When Sr$_2$ScTaO$_6$ in #123 (+0.5% [001] uniaxial strain) is calculated with r2SCAN meta-GGA, the mean transverse strain is -0.087 %.
When Ti$_8$Bi$_9$ in #129 is calculated with r2SCAN meta-GGA, the mean Bader basin volume (Ti) is 13.2 Å³ and the mean Bader basin volume (Bi) is 32.0 Å³.